PBEsol+DMFT at 600 K, paramagnetic gives orthorhombic Cl2 Co1 N1 Sr2 in Immm, no. 71 (double counting: following, kelvin: 600) a paramagnet's gap by DMFT of 0.0 eV, a paramagnet's largest lasting local moment along one axis by DMFT of 1.7 μB and a largest instantaneous local moment along one axis by DMFT of 1.98 μB.
PBE+D3(BJ) gives Mg at the Tl position (next to 3 Te and 1 Tl) in trigonal Ga2 Se3 Te1 Tl2 in P3m1, no. 156 (12.5% Mg doping) a calculated gap between filled and empty levels of 0.000 eV.
DFT-PBEsol predicts that the orthorhombic magnesium tin oxide MgSn$_{2}$O$_{5}$ (001) surface in Cmcm, no. 63 (15.3 Å thick) has a mean distance to the nearest neighbour of 1.999 Å, a distance between the film's outermost nuclei of 13.63 Å and a shortest distance between two atoms of 1.871 Å.
DFT (r2SCAN) predicts that cubic thallium copper iodide Tl$_{3}$CuI$_{4}$ in I-43m, no. 217 has a density of 6.74 g/cm³, an energy above competing phases of 47 meV/atom and a cohesive energy of 2.48 eV/atom.
DFT-PBEsol predicts that tetragonal cadmium zinc sulfide CdZnS$_{2}$ in P-4m2, no. 115 has a hole mass (harmonic mean over directions) of 0.310 m_e, a shear modulus (Hill average) of 24.08 GPa, a Young's modulus (Hill average) of 64.82 GPa, an elastic constant C11 of 108.6 GPa and an elastic constant C12 of 38.55 GPa.
r2SCAN+D4 predicts that (SF2)(N3S3F3) in P1 has a volume of 16.9 Å³/atom.
vdW-DF-C09 gives trigonal lead silver sulfide PbAg$_{2}$S$_{2}$ in P-3m1, no. 164 an elastic Debye temperature of 200.0 K.
DFT (r2SCAN) predicts that tetragonal lanthanum aluminum germanide LaAlGe in I4$_{1}$md, no. 109 has a density of 5.60 g/cm³, an energy above competing phases of -85 meV/atom and a states at Fermi level of 0.11 per eV per atom.
r2SCAN, from the optical spectrum predicts that orthorhombic CsHg$_{2}$ intermetallic in Imma, no. 74 has a plasma energy of the free electrons of 2.76 eV.
HSE03 predicts that trigonal strontium cadmium antimonide SrCd$_{2}$Sb$_{2}$ in P-3m1, no. 164 (keeping the SrMg$_{2}$Sb$_{2}$ lattice) (remark: doubtful: the step to a band edge, which was taken from another method's bands, may not hold here) has a calculated band gap of 0.42 eV.
a switching path (energies and Berry phases in r2SCAN+rVV10) gives Rb2ZrTe2Se in Cmc21 an ideal switching field of 6.8 MV/cm.
DFT (LDA) predicts that an isolated sheet of trigonal Mo1 Se1 Te1 in P-3m1, no. 164 (1L nanosheet) has a calculated smallest direct gap of 1.388 eV.
DFT (r2SCAN) predicts that LiOs2Be7Si2 in R3m has an energy above competing phases of 36 meV/atom and a states at Fermi level of 0.32 per eV per atom.
hybrid DFT (HSE06) predicts that hexagonal cesium cadmium phosphide CsCdP in P6$_{3}$/mmc, no. 194 has a calculated least direct gap of 1.07 eV.
MACE-MPA-0 (machine-learned potential) predicts that tetragonal titanium palladium silicide TiPdSi in P4/nmm, no. 129 has an energy of formation of -0.44 eV/atom.
DFT-PBEsol predicts that tetragonal magnesium zinc telluride MgZnTe$_{2}$ in P-4m2, no. 115 ((001) in-plane biaxial strain of +1%) has a lowest optical phonon at the zone centre (negative if imaginary) of 55.30 cm⁻¹, a mean lattice thermal conductivity at 300 K of 9.340 W/(m K), a lattice thermal conductivity across the c axis at 300 K of 9.986 W/(m K), a lattice thermal conductivity along the c axis at 300 K of 8.048 W/(m K) and a mean lattice thermal conductivity at 300 K with a single isotope of each element of 9.646 W/(m K).